Within r²SCAN, Y4NiPd in C2/c is found to have a volume-specific absorption cross-section σ_abs/V of a small sphere in H₂O (400–700 nm) of 22 μm²/μm³ and a volume-specific absorption cross-section σ_abs/V of a small sphere in H₂O (700–1350 nm) of 6.8 μm²/μm³. HfNiRh2 in P4/mmm was studied in r²SCAN, where its volume-specific absorption cross-section σ_abs/V of a small sphere in H₂O (400–700 nm) equals 8.7 μm²/μm³ and its volume-specific absorption cross-section σ_abs/V of a small sphere in H₂O (700–1350 nm) equals 5.4 μm²/μm³.